Compound  Space group  Theory  Unit cell volume (28 atoms) [Å³]
Mo5C2  C2/c  r2SCAN meta-GGA  362.6